Simulation summary

Compound  Symmetry  Method  Correction by AFQMC to the cohesive energy [eV per atom]
Y2Zr2O7  P-1  AFQMC on cohesion (against r2SCAN)  0.07
AuSiP  R3m  AFQMC on cohesion (against r2SCAN)  0.10
Cs4PH2I3  Fmm2  AFQMC on cohesion (against r2SCAN)  0.11
MgTeO4  P21/c  AFQMC on cohesion (against r2SCAN)  -0.06